Q: What does rev-vdW-DF2 give for rhombohedral PbI₄ (R-3m)?
A: The energy of formation is -0.28 eV/atom.

Task: estimate the PET-OMat-S (machine-learned potential) result for tetragonal B₂AlPSb₂ (I-4m2).
Answer: energy of formation 0.28 eV/atom